{"formula": "LaF3", "sg": "P-3c1", "xc": "DFT-r2SCAN", "mean Bader basin volume (La) [Å³]": 16.9, "mean Bader basin volume (F) [Å³]": 12.6}
{"formula": "WMo", "sg": "P4/nmm", "xc": "DFT-r2SCAN", "mean Bader basin volume (W) [Å³]": 16.3, "mean Bader basin volume (Mo) [Å³]": 15.2}
{"formula": "KTl2AlF6", "sg": "Fm-3m", "xc": "DFT-r2SCAN", "mean Bader basin volume (K) [Å³]": 16.8, "mean Bader basin volume (Tl) [Å³]": 28.5, "mean Bader basin volume (Al) [Å³]": 3.0, "mean Bader basin volume (F) [Å³]": 14.2}
{"formula": "KCdPuCl6", "sg": "P-31c", "xc": "r²SCAN+U", "mean Bader basin volume (K) [Å³]": 22.6, "mean Bader basin volume (Cd) [Å³]": 16.0, "mean Bader basin volume (Pu) [Å³]": 20.7, "mean Bader basin volume (Cl) [Å³]": 35.7}